Q: What does LAK give for HgS (space group P6$_{3}$mc, No. 186)?
A: The unit cell volume (12 atoms) is 332.1 Å³.

Q: What does PBE give for ZrHfSi$_{2}$ (space group Pmc2$_{1}$, No. 26)?
A: The unit cell volume is 139.7 Å³, the number of formula units Z is 2 and the volume per atom is 17.47 Å³.

Task: estimate the r2SCAN result for Mn$_{2}$AcSi$_{2}$ (space group I4/mmm, No. 139).
Answer: unit cell volume (10 atoms) 197.3 Å³

Task: estimate the EAM (force field) result for Ni$_{5}$CuFe$_{2}$ (space group Pmmm, No. 47).
Answer: unit cell volume 89.86 Å³, number of atoms in the cell 8 and volume per atom 11.23 Å³

Q: What does r2SCAN+rVV10 give for 3R-ZrCl2 (space group R3m)?
A: The unit cell volume (hexagonal axes) is 192.8 Å³ and the number of formula units Z is 3.

Q: What does PET-OMat-S+D3(BJ) (machine-learned potential) give for C$_{3}$H$_{12}$AlN (space group R3m, No. 160)?
A: The unit cell volume (hexagonal axes, Z = 3) is 476.7 Å³ and the volume per atom is 9.347 Å³.

Task: estimate the r2SCAN result for L21 InAu$_{2}$Y.
Answer: unit cell volume 335.8 Å³ and number of formula units Z 4

Q: What does SevenNet-l3i5 (machine-learned potential) give for Zn$_{2}$Ge$_{2}$C$_{3}$ (space group R3m, No. 160)?
A: The unit cell volume (hexagonal axes, Z = 3) is 262.6 Å³.

Task: estimate the GFN1-xTB (tight binding) result for Ga$_{3}$YN$_{4}$ (space group Pc, No. 7).
Answer: unit cell volume 188.7 Å³ and number of formula units Z 2

Task: estimate the r2SCAN result for Zr4BeB7 (space group Cmm2).
Answer: unit cell volume (Z = 2) 254.4 Å³

Task: estimate the r2SCAN result for MnFePtNi9 (space group P4mm).
Answer: unit cell volume 136.1 Å³ and number of formula units Z 1

Q: What does r2SCAN+rVV10 give for ZnSiAsP (space group I2$_{1}$2$_{1}$2$_{1}$, No. 24)?
A: The unit cell volume (16 atoms) is 319.5 Å³.

Task: estimate the PET-MAD-S 1.6 (machine-learned potential) result for Al$_{4}$WMo (space group Cmmm, No. 65).
Answer: unit cell volume 180.3 Å³, number of formula units Z 2 and volume per atom 15.03 Å³

Q: What does PBEsol give for wurtzite MgTe (space group P6$_{3}$mc, No. 186)?
A: The unit cell volume (4 atoms) is 133.4 Å³.

Task: estimate the LDA result for LiI (space group P-3m1, No. 164).
Answer: unit cell volume (4 atoms) 118.9 Å³

Q: What does PET-OMat-S (machine-learned potential) give for Co$_{7}$Cu$_{5}$ (space group P3m1, No. 156)?
A: The unit cell volume is 134.8 Å³ and the number of atoms in the cell is 12.

Task: estimate the PET-MAD-S 1.6 (machine-learned potential) result for TiHf$_{2}$Te$_{3}$H$_{6}$ (space group Cm, No. 8).
Answer: unit cell volume (24 atoms) 326.5 Å³

Q: What does PBEsol give for Ta$_{5}$Ge (space group Cmmm, No. 65)?
A: The unit cell volume (12 atoms) is 205.7 Å³.

Task: estimate the r2SCAN+U result for MnTlF$_{4}$ (space group C2/c, No. 15).
Answer: unit cell volume (24 atoms) 362.9 Å³

Q: What does PET-MAD-S 1.6+D3(BJ) (machine-learned potential) give for MoSTe (space group P-3m1)?
A: The unit cell volume (6 atoms) is 129.5 Å³.

Task: estimate the PBEsol result for AlGaV2Se8 (space group C2).
Answer: unit cell volume 603.7 Å³ and number of formula units Z 2

Q: What does r2SCAN give for KBiC$_{2}$O$_{6}$ (space group C2/c, No. 15)?
A: The unit cell volume (40 atoms) is 556.4 Å³.

Q: What does r2SCAN give for PdLi$_{2}$ (space group P6/mmm, No. 191)?
A: The unit cell volume is 41.46 Å³ and the number of atoms in the cell is 3.

Q: What does rSCAN give for CdMgNF (space group P3m1, No. 156)?
A: The unit cell volume is 60.34 Å³, the number of atoms in the cell is 4 and the volume per atom is 15.08 Å³.